Task: estimate the hybrid DFT (HSE06) result for MgSO4 (space group P-43m).
Answer: unit-cell volume (6 atoms) 63.84 Å³